Calculated properties

orthorhombic SnGe2O6 (No. 60) by TASK → computed direct–fundamental bandgap difference (TASK) 0.00 eV
cubic HfIr2Sc (No. 225) by RPA@PBEsol (remark: doubtful: it includes the strain energy of another functional's geometry) → ΔH_f -0.98 eV per atom
rhombohedral ZrHfSbP (No. 160) by DFT (r2SCAN) → crystal density 8.376 g/cm3, average nearest-neighbor distance 2.670 Å, lattice parameter a 3.794 Å, c 20.15 Å, mean distance between the antimony site and the 6 closest atoms 2.946 Å
tetragonal Co6NbHfSc4 (No. 139) by r2SCAN+rVV10 (remark: doubtful: it includes the strain energy of another functional's geometry) → ΔH_f -0.33 eV per atom
hexagonal SnNi5Pr (No. 194), (10-13) surface plane by DFT (r2SCAN) → surface formation energy 1.66 J/m^2
monoclinic OsPb2KO6 (No. 14), recoil-free γ-ray resonance absorption by osmium-189 by DFT (r2SCAN) → Os isomer shift relative to a ¹⁸⁹Ir source -1.55 mm/s
amorphous Al60B40 oxide by r2SCAN+rVV10 (remark: a learned potential made the glass; this method failed its lab check; its conductivities tend to be low) → diffuson thermal conductivity (Allen-Feldman) at 300 K 1.04 W m⁻¹ K⁻¹, D_th at 300 K 0.475 mm²/s
NH4MnAs3S6 (R3) by DFT (r2SCAN) → effective mass of electrons in the (001) plane 2.3 mₑ, effective mass of electrons along the crystallographic c axis 0.98 mₑ